{"compound": "MgSnP₂C₂", "space_group": "Pmm2", "method": "LDA", "remark": "doubtful: it relaxed to a cell whose proportions differ from the given one's by over 8%", "unit cell volume [Å³]": 108.2, "number of atoms in the cell": 6}
{"compound": "TiSnO3", "space_group": "I4", "method": "r2SCAN", "unit cell volume [Å³]": 583.6, "number of formula units Z": 8, "volume per atom [Å³]": 14.59}
{"compound": "Cu2ZrS3", "space_group": "C2/m", "method": "r2SCAN", "unit cell volume (24 atoms) [Å³]": 451.9}
{"compound": "ordered Mg₀.₂Cd₀.₈Te", "space_group": "Imm2", "method": "PBE", "unit cell volume [Å³]": 720.1, "number of atoms in the cell": 20}
{"compound": "Ca4Co", "space_group": "Pm-3m", "method": "r2SCAN", "unit cell volume (Z = 1) [Å³]": 169.3, "volume per atom [Å³]": 33.86}
{"compound": "CePd₂Sn₃", "space_group": "Pbcm", "method": "r2SCAN", "unit cell volume [Å³]": 544.8, "number of formula units Z": 4}
{"compound": "PbO", "space_group": "Fm3̄m", "method": "SCAN", "unit cell volume [Å³]": 141.3, "number of formula units Z": 4, "volume per atom [Å³]": 17.66}
{"compound": "BaSrCoPdN", "space_group": "Imma", "method": "r2SCAN", "unit cell volume (20 atoms) [Å³]": 430.3}
{"compound": "C₁₂H₁₂N₂Te₂", "space_group": "P1̄", "method": "HSE06+D3", "unit cell volume [Å³]": 327.5, "number of atoms in the cell": 28, "volume per atom [Å³]": 11.70}
{"compound": "LiReN₂", "space_group": "P6₃/mmc", "method": "HSE06", "unit cell volume (8 atoms) [Å³]": 72.32}
{"compound": "Pb₅Sb₂OTe", "space_group": "P4/mmm", "method": "SevenNet-0 (machine-learned potential)", "unit cell volume (Z = 1) [Å³]": 278.8}
{"compound": "BeHg3S4", "space_group": "P-43m", "method": "BLYP", "unit cell volume (8 atoms) [Å³]": 196.7}
{"compound": "Fe5Ni6Ir", "space_group": "Immm", "method": "r2SCAN", "unit cell volume [Å³]": 275.0, "number of atoms in the cell": 24}
{"compound": "Nb₂Mn₃Ni", "space_group": "P6₃/mmc", "method": "r2SCAN", "unit cell volume (Z = 2) [Å³]": 170.8}
{"compound": "GaAlC", "space_group": "F4̄3m", "method": "PBEsol", "unit cell volume (Z = 4) [Å³]": 162.4, "volume per atom [Å³]": 13.53}
{"compound": "PdPtSn₈", "space_group": "C222", "method": "PET-MAD-S 1.6 (machine-learned potential)", "unit cell volume (Z = 2) [Å³]": 482.2}
{"compound": "KLaO₂", "space_group": "R3̄m", "method": "r2SCAN", "unit cell volume (hexagonal axes) [Å³]": 222.5, "number of formula units Z": 3}
{"compound": "Na₂InBiI₆", "space_group": "R3", "method": "LDA", "unit cell volume (hexagonal axes) [Å³]": 1116, "number of formula units Z": 3}
{"compound": "BaAu₂In", "space_group": "R3̄m", "method": "MS1", "unit cell volume (hexagonal axes) [Å³]": 332.4, "number of atoms in the cell": 12}
{"compound": "AgCrTe2", "space_group": "R3m", "method": "SevenNet-l3i5 (machine-learned potential)", "unit cell volume (hexagonal axes) [Å³]": 319.7, "number of formula units Z": 3}
{"compound": "V3WSe8", "space_group": "Cm", "method": "r2SCAN+rVV10", "unit cell volume (Z = 2) [Å³]": 492.2, "volume per atom [Å³]": 20.51}
{"compound": "Sr2MgWO6", "space_group": "I4/m", "method": "r2SCAN", "unit cell volume (Z = 2) [Å³]": 247.4, "volume per atom [Å³]": 12.37}
{"compound": "SnGe₂SiTe₈", "space_group": "P4̄", "method": "PET-OMat-S (machine-learned potential)", "remark": "doubtful: it relaxed to a cell whose proportions differ from the given one's by over 8%", "unit cell volume [Å³]": 456.6, "number of atoms in the cell": 12}
{"compound": "Nb", "space_group": "Im3̄m", "method": "PBE", "unit cell volume (2 atoms) [Å³]": 36.41}
{"compound": "Hf₃S₅Te", "space_group": "P3m1", "method": "optB88-vdW", "unit cell volume (Z = 1) [Å³]": 209.7, "volume per atom [Å³]": 23.30}
{"compound": "Au₅Ge", "space_group": "C2", "method": "r2SCAN", "unit cell volume (Z = 2) [Å³]": 211.6}
{"compound": "LaPt₇Sb₂P₂", "space_group": "I4/mmm", "method": "r2SCAN", "unit cell volume [Å³]": 472.1, "number of formula units Z": 2}
{"compound": "CuTiF₆", "space_group": "P4/mmm", "method": "r2SCAN", "unit cell volume [Å³]": 121.4, "number of formula units Z": 1}
{"compound": "BSb", "space_group": "R3̄m", "method": "PBEsol", "unit cell volume (hexagonal axes) [Å³]": 219.4, "number of formula units Z": 6}
{"compound": "Bi₅Sb₂O₁₂", "space_group": "C2/m", "method": "r2SCAN", "unit cell volume [Å³]": 593.9, "number of formula units Z": 2, "volume per atom [Å³]": 15.63}
{"compound": "Mo3SiC2", "space_group": "P63/mmc", "method": "r2SCAN", "unit cell volume [Å³]": 142.6, "number of formula units Z": 2, "volume per atom [Å³]": 11.88}
{"compound": "Mg₂ZrSnN₄", "space_group": "P2/m", "method": "SevenNet-0 (machine-learned potential)", "unit cell volume (8 atoms) [Å³]": 93.52, "volume per atom [Å³]": 11.69}